{"compound": "film of CsAuCl₃(100) on Te(101̄0)", "method": "r²SCAN+rVV10", "ideal work of separation [J m-2]": 0.222, "smallest cross-interface atomic separation [Å]": 3.26, "interface dipole (ID) [eV]": 0.736}
{"compound": "LaAg₆F₁₂", "space_group": "#148", "method": "r2SCAN", "electron band mass [m_0]": 4.60}